1. C14H10N4Se4 (space group P-1): r²SCAN+D3(BJ) cell volume V (Z = 1) 352.9 Å³
2. NbW2Mo (space group F-43m): PET-OMAD-S (machine-learned potential) cell volume V (Z = 4) 255.9 Å³